Computed values

formula; symmetry; functional; result
NiTaAs; No. 62; r2SCAN; "volume of the unit cell 168.4 Å³; number of formula units Z 4"
Nb5V7O30; Pm; r²SCAN+rVV10; volume of the unit cell (Z = 1) 538.0 Å³
SbSeCl; C2/m; PET-MAD-S 1.6+D3(BJ) (machine-learned potential); "volume of the unit cell 328.0 Å³; number of formula units Z 4"
Ga3AlAsP2Sb; Pmm2; r2SCAN; "volume of the unit cell 183.0 Å³; number of formula units Z 1; volume per atom 22.88 Å³"
Pt3PdTe8; No. 148; MACE-MPA-0 (machine-learned potential); volume of the unit cell (hexagonal axes, Z = 3) 905.6 Å³
rocksalt germanium monosulfide; No. 225; r2SCAN; "volume of the unit cell 156.8 Å³; number of atoms in the cell 8"
Nb2CSb MAX phase; No. 194; PBEsol; volume of the unit cell (8 atoms) 124.1 Å³
MoW; No. 65; r2SCAN; "volume of the unit cell (4 atoms) 63.34 Å³; volume per atom 15.84 Å³"
In2GaP2As; No. 156; optB86b-vdW; volume of the unit cell (6 atoms) 150.3 Å³
K2SO4; Pnma; RPBE; "volume of the unit cell 504.6 Å³; number of atoms in the cell 28"
rocksalt sodium chloride; No. 225; PET-OMat-S (machine-learned potential); "volume of the unit cell 184.7 Å³; number of atoms in the cell 8"
Sr6SbAs2Br3; C2/m; PBEsol; volume of the unit cell (24 atoms) 795.3 Å³
AlZn3Sr2; No. 187; PET-MAD-S 1.6 (machine-learned potential); "volume of the unit cell (6 atoms) 153.1 Å³; volume per atom 25.52 Å³"
BaZnOS; P3m1; HSE06; "volume of the unit cell 86.15 Å³; number of atoms in the cell 4"
NbTi; No. 227; PBE; "volume of the unit cell 283.2 Å³; number of formula units Z 8"
Rh2Co3Fe3; No. 166; r2SCAN; volume of the unit cell (hexagonal axes, 24 atoms) 297.8 Å³